compound, space group, system, theory, result
triclinic C10H12Br4CoN2, P-1, -, r2SCAN+rVV10, magnetic moment per atom 0.10 Bohr magnetons per atom
trigonal Cd2Hg4S3Se3, P3m1, -, Stillinger-Weber (force field), atomic volume 26.4 Å^3/atom
monoclinic Y4O(NO3)(OH)9, P2_1, -, r²SCAN, hull distance 0.0 meV atom⁻¹; cohesive energy (E_coh) 5.01 eV per atom; mass density 3.57 g/cm^3
monoclinic Al4NP2As, Pm, fixed Ga4NP2As cell, GGA-PBEsol, calculated band gap 0.00 eV